Simulation summary

We ran r²SCAN+rVV10 shifted to the HSE06 gap on Sr3BiN [P63/mmc] and found that its RI (long-wavelength limit) is 3.02, its ε_inf is 9.15, its refractive index at 589 nm is 3.62, its long-wavelength birefringence is 0.199, its Δn(589 nm) is 0.261 and its optical absorption edge at 1 μm⁻¹ (direct transitions only) is 1.11 eV.
When monoclinic Hf2MnK2Se6 [C2/m, #12] is calculated with r²SCAN+rVV10, the avg. Bader vol. (K) is 21.7 Å^3, the avg. Bader vol. (Mn) is 12.6 Å^3, the avg. Bader vol. (Hf) is 13.2 Å^3 and the avg. Bader vol. (Se) is 35.1 Å^3.
When NiSi2(111) (Fm-3m)/Ba2MgWO6(111) (Fm-3m) is calculated with r²SCAN+rVV10, the closest atomic contact across the interface is 1.70 Å and the interface dipole (ID) is 3.31 eV.
We ran r²SCAN+rVV10 on tetragonal In2CdSe4 [P-42m, #111] and found that its mean Bader effective charge Q_B of Cd is 0.77 e, its mean Bader effective charge Q_B of In is 1.13 e and its mean Bader effective charge Q_B of Se is -0.76 e.